Calculated properties

[r2SCAN+rVV10 with HSE06 band edges] F-43m YNiBi(110) on P63/mmc MoTe2(0001): valence offset (film less substrate) = 0.874 eV, conduction offset (film less substrate) = -0.115 eV
[r2SCAN+rVV10 with HSE06 band edges] monoclinic ZnWO4(111) grown on tetragonal CaO2(001): valence offset (film less substrate) = -2.48 eV, conduction offset (film less substrate) = -3.24 eV